Simulation summary

1. Ta2Fe3Rh (P63/mmc): DFT-r2SCAN energy above the convex hull 63 meV atom⁻¹, cohesion energy 6.05 eV atom⁻¹, Fermi-level density of states 0.89 per eV per atom, band value of the electronic specific heat coefficient 12.54 mJ/(mol K²), volumetric mass density 12.5 g/cm³, E_form (SOC) -0.162 eV atom⁻¹
2. Zr2RuPt3Si4 (P-4m2): PBEsol+DMFT linear specific heat coefficient γ 7.99 mJ/(mol K²)